| compound | space group | functional | result |
|---|---|---|---|
| Nb2CoIr | Pmn21 | PBEsol | volume of the conventional unit cell 119.4 Å³; number of atoms in the cell 8 |
| Mg3Ta2TiOs6 | Cmmm | r2SCAN+SOC | volume of the conventional unit cell (24 atoms) 366.1 Å³; volume per atom 15.26 Å³ |
| Ag4Sc4Cd3InAl4 | Immm | PET-MAD-S 1.6 (machine-learned potential) | volume of the conventional unit cell 616.3 Å³; number of atoms in the cell 32 |
| C13H23BN2 | P2_1 | r2SCAN+rVV10 | volume of the conventional unit cell 578.0 Å³; number of formula units Z 2 |
| LaCdGa2Al4 | P4/mmm | PBEsol | volume of the conventional unit cell 161.6 Å³; number of atoms in the cell 8 |
| CsNbOBrCl3 | P1 | PBEsol | volume of the conventional unit cell 199.9 Å³; number of formula units Z 1 |
| Fe | Fm-3m | LDA | volume of the conventional unit cell 38.42 Å³; number of atoms in the cell 4 |
| CsLuO2 | R-3m | r2SCANh | volume of the conventional unit cell (hexagonal axes, 12 atoms) 211.4 Å³ |
| Sn3N4 | R-3m | AM05 | volume of the conventional unit cell (hexagonal axes, Z = 3) 275.9 Å³; volume per atom 13.14 Å³ |
| MgAgZn2 | Fm-3m | PET-OMat-S (machine-learned potential) | volume of the conventional unit cell (16 atoms) 266.6 Å³ |
| ordered CdTe0.5Se0.5 | P-4m2 | LDA | volume of the conventional unit cell 120.6 Å³; number of atoms in the cell 4 |
| MgCuO2 | P-6m2 | PBEsol | volume of the conventional unit cell (Z = 1) 43.18 Å³ |
| KAgH3 | I4/mmm | PBEsol | volume of the conventional unit cell (Z = 4) 252.1 Å³ |
| BaLa2Co | R3m | r2SCAN | volume of the conventional unit cell (hexagonal axes) 447.5 Å³; number of atoms in the cell 12 |
| K2HfWO6 | Fm-3m | r2SCAN | volume of the conventional unit cell (Z = 4) 516.2 Å³ |
| ordered ZnS0.875Se0.125 | P3m1 | vdW-DF2 | volume of the conventional unit cell 349.1 Å³; number of atoms in the cell 16; volume per atom 21.82 Å³ |